Computed values

r²SCAN+rVV10 run on R-3m SrZrN2(10-14) on F-43m InP(110) finished: ideal work of separation = 0.716 J m⁻², shortest distance across the interface = 2.20 Å, interface dipole = -1.64 eV
r²SCAN+rVV10 run on Pm-3m Ti3AlN(100) on Cmcm BaZnOS(010) (remark: this method failed a lab check: work of separation) finished: ideal work of separation = 1.09 J m⁻²
r²SCAN+rVV10 run on orthorhombic Ba₂ZnBi₂ (110) on a tetragonal palladium(II) selenide (110) substrate finished: ideal work of separation = 1.33 J m⁻², shortest distance across the interface = 2.45 Å, interface dipole = -2.68 eV
r²SCAN+rVV10 run on titanium disilicide (010) [Fddd] on an orthorhombic Te₂SO₇ (010) substrate (remark: this method failed a lab check: work of separation) finished: ideal work of separation = 0.57 J m⁻²